{"formula": "AgTaSb₂Te₆", "sg": "P6₃/mcm, no. 193", "xc": "r2SCAN+rVV10", "volume of the conventional unit cell [Å³]": 592.8, "number of atoms in the cell": 20}
{"formula": "Mg₃ZnS₄", "sg": "Cmmm, no. 65", "xc": "PET-OMat-S (machine-learned potential)", "unit-cell volume [Å³]": 281.2, "number of formula units Z": 2}
{"formula": "HfV2S4", "sg": "P21212", "xc": "r²SCAN", "unit-cell volume [Å³]": 254.2, "number of atoms in the cell": 14}
{"formula": "Ag₃Al", "sg": "C2/m, no. 12", "xc": "GGA-PBEsol", "remark": "doubtful: it relaxed to a cell whose proportions differ from the given one's by over 8%", "cell volume (16 atoms) [Å³]": 259.2}
{"formula": "K₂SCl₄", "sg": "I4/mmm, no. 139", "xc": "r2SCAN+rVV10", "cell volume V (Z = 2) [Å³]": 393.8, "volume per atom [Å³]": 28.13}
{"formula": "ZrVS₃Te", "sg": "P3m1, no. 156", "xc": "r2SCAN+rVV10", "conventional cell volume [Å³]": 133.5, "number of atoms in the cell": 6}
{"formula": "B5N2PAs2", "sg": "R3m", "xc": "GGA-PBEsol", "volume of the unit cell (hexagonal axes, Z = 3) [Å³]": 301.1}
{"formula": "LaRhB", "sg": "Cmmm", "xc": "r²SCAN", "volume of the unit cell [Å³]": 2346, "number of formula units Z": 44}
{"formula": "AlB₄P₅", "sg": "R3m, no. 160", "xc": "PET-MAD-S 1.6 (machine-learned potential)", "unit cell volume (hexagonal axes, 30 atoms) [Å³]": 393.7}
{"formula": "Ag₄BrCl₆", "sg": "Cm, no. 8", "xc": "r2SCAN+rVV10", "volume of the unit cell (Z = 2) [Å³]": 554.2}
{"formula": "MgYSn₂", "sg": "P4/mmm, no. 123", "xc": "PET-OMat-S (machine-learned potential)", "unit cell volume [Å³]": 99.60, "number of formula units Z": 1}
{"formula": "CaInSn₄", "sg": "C2/m, no. 12", "xc": "GGA-PBEsol", "volume of the unit cell [Å³]": 320.8, "number of atoms in the cell": 12}